DFT results

## BaSrCu2O8 (P1)
r²SCAN results
cell volume V: 164.9 Å³
number of formula units Z: 1
volume per atom: 13.74 Å³

## Au3NbS3Te (R3m)
PET-OMat-S+D3(BJ) (machine-learned potential) results
cell volume V (hexagonal axes): 622.2 Å³
number of formula units Z: 3